Simulation summary

When Br5KPa (C2/c) is calculated with r2SCAN+rVV10, the total magnetic moment is 0.00 μB per formula unit.
When Mn6GaCuN2 (Fm-3m) is calculated with LDA (remark: doubtful; another spin order may be lower), the total magnetic moment is 4.48 μB per formula unit.
When Ba2Pd3PtY2 (Pmm2) is calculated with r2SCAN, the total magnetic moment is 0.00 μB per formula unit.
When Ce2N6NpTa (P21/c) is calculated with r2SCAN, the total magnetic moment is 2.0 μB per formula unit.